Compound	Space group	Functional	Volume of the conventional unit cell (hexagonal axes) [Å³]	Number of formula units Z	Volume per atom [Å³]
rhombohedral RbKAs (rubidium potassium arsenide)	R$\bar{3}$m	r²SCAN	644.2	6	35.79